Calculated properties

Formula & Symmetry & Functional & Result & experimental value \\
\hline
Sr$_{2}$BiAuO$_{6}$ & C2/m & r2SCAN meta-GGA & rigidity modulus 34.0 GPa; Young's modulus (Y) 92.0 GPa; Poisson's ratio ν 0.35; ρ$_{calc}$ 7.43 g/cm³; bulk modulus (K) 97.7 GPa; universal anisotropy 3.1 & - \\
CaMgZn & P$\bar{6}$2m & r2SCAN meta-GGA & rigidity modulus 17.8 GPa; Young's modulus (Y) 46.1 GPa; Poisson's ratio ν 0.30; ρ$_{calc}$ 2.94 g/cm³; bulk modulus (K) 38.1 GPa; universal anisotropy 2.5 & - \\
CoFe3V2O10 & C2 & r2SCAN+U & rigidity modulus 47 GPa; Young's modulus (Y) 126 GPa & - \\
NiIrO$_{4}$ & Cmmm & r2SCAN+U & rigidity modulus 87.1 GPa; Young's modulus (Y) 227 GPa; Poisson's ratio ν 0.30; ρ$_{calc}$ 8.42 g/cm³; bulk modulus (K) 186 GPa; universal anisotropy 2.2 & - \\
Ti$_{6}$O & P$\bar{3}$1m & r2SCAN meta-GGA & rigidity modulus 69.3 GPa; Young's modulus (Y) 179 GPa; Poisson's ratio ν 0.29; ρ$_{calc}$ 4.72 g/cm³; bulk modulus (K) 142 GPa; universal anisotropy 0.57 & - \\
NiAl3 & Pnma & r2SCAN meta-GGA & rigidity modulus 74 GPa; Young's modulus (Y) 185 GPa & Young's modulus = 143 GPa \\
NaAg3NiPdO6 & R3c & r2SCAN meta-GGA & rigidity modulus 35 GPa; Young's modulus (Y) 97 GPa & - \\
UWC$_{2}$ & Pnma & r2SCAN meta-GGA & rigidity modulus 154 GPa; Young's modulus (Y) 384 GPa; Poisson's ratio ν 0.25; ρ$_{calc}$ 14.6 g/cm³; bulk modulus (K) 251 GPa; universal anisotropy 0.11 & - \\
Sr2PrSbO6 & P21/c & r2SCAN meta-GGA & rigidity modulus 64.7 GPa; Young's modulus (Y) 167 GPa; Poisson's ratio ν 0.29; ρ$_{calc}$ 5.93 g/cm³; bulk modulus (K) 134 GPa; universal anisotropy 0.37 & Sr2PrSbO6 (tetragonal): density = 6.02 g/cm³ \\
barium zincate & P3$_{1}$21 & r2SCAN meta-GGA & rigidity modulus 36.4 GPa; Young's modulus (Y) 96.5 GPa; Poisson's ratio ν 0.33; ρ$_{calc}$ 5.80 g/cm³; bulk modulus (K) 92.9 GPa; universal anisotropy 0.08 & - \\
SrMn2Pt3 & P6/mmm & r2SCAN meta-GGA & rigidity modulus 58.6 GPa; Young's modulus (Y) 151 GPa; Poisson's ratio ν 0.29; ρ$_{calc}$ 11.5 g/cm³; bulk modulus (K) 119 GPa; universal anisotropy 0.08 & - \\
Sr$_{2}$Al$_{2}$SiO$_{7}$ & P$\bar{4}$2$_{1}$m & r2SCAN meta-GGA & rigidity modulus 57 GPa; Young's modulus (Y) 146 GPa & - \\
lithium dihydrogen phosphite & Pna2$_{1}$ & r2SCAN meta-GGA & rigidity modulus 16.1 GPa; Young's modulus (Y) 41.1 GPa; Poisson's ratio ν 0.28; ρ$_{calc}$ 2.03 g/cm³; bulk modulus (K) 30.2 GPa; universal anisotropy 0.35 & density = 2.02 g/cm³ (single crystal) \\
La2Pt5B & I4mm & r2SCAN meta-GGA & rigidity modulus 36.1 GPa; Young's modulus (Y) 99.8 GPa; Poisson's ratio ν 0.38; ρ$_{calc}$ 13.3 g/cm³; bulk modulus (K) 143 GPa; universal anisotropy 0.80 & - \\
BaZnAs$_{2}$O$_{7}$ & P2$_{1}$/c & r2SCAN meta-GGA & rigidity modulus 30.2 GPa; Young's modulus (Y) 77.2 GPa; Poisson's ratio ν 0.28; ρ$_{calc}$ 4.78 g/cm³; bulk modulus (K) 57.9 GPa; universal anisotropy 0.66 & - \\
SrAgGa2Si & Imm2 & r2SCAN meta-GGA & rigidity modulus 39.8 GPa; Young's modulus (Y) 99.5 GPa; Poisson's ratio ν 0.25; ρ$_{calc}$ 5.88 g/cm³; bulk modulus (K) 66.1 GPa; universal anisotropy 0.10 & - \\
Hf$_{2}$RuPdAs$_{2}$ & I$\bar{4}$2d & r2SCAN meta-GGA & rigidity modulus 54 GPa; Young's modulus (Y) 146 GPa & - \\
La$_{4}$Bi$_{2}$PTe & P2/m & r2SCAN+rVV10 & rigidity modulus 34.5 GPa; Young's modulus (Y) 87.1 GPa; Poisson's ratio ν 0.26; ρ$_{calc}$ 7.05 g/cm³; bulk modulus (K) 61.0 GPa; universal anisotropy 1.6 & - \\
La$_{2}$Ni$_{4}$ZnP$_{3}$ & P$\bar{4}$m2 & r2SCAN meta-GGA & rigidity modulus 63.7 GPa; Young's modulus (Y) 165 GPa; Poisson's ratio ν 0.30; ρ$_{calc}$ 7.16 g/cm³; bulk modulus (K) 135 GPa; universal anisotropy 0.42 & - \\
Ga$_{2}$GeO$_{5}$ & Pnnm & r2SCAN meta-GGA & rigidity modulus 62.8 GPa; Young's modulus (Y) 163 GPa; Poisson's ratio ν 0.30; ρ$_{calc}$ 4.94 g/cm³; bulk modulus (K) 129 GPa; universal anisotropy 0.31 & density = 4.98 g/cm³ \\
La4PdCu2Si3HCl & R3m & r2SCAN meta-GGA & rigidity modulus 42 GPa; Young's modulus (Y) 105 GPa & - \\
FeNiB$_{2}$ & I4$_{1}$md & r2SCAN meta-GGA & rigidity modulus 143 GPa; Young's modulus (Y) 359 GPa & - \\
NaScZr$_{2}$S$_{6}$ & P$\bar{3}$1m & r2SCAN+rVV10 & rigidity modulus 22 GPa; Young's modulus (Y) 53 GPa & - \\
Mg$_{2}$IrB$_{2}$ & P4/mbm & GGA-PBEsol & rigidity modulus 84 GPa; Young's modulus (Y) 214 GPa & - \\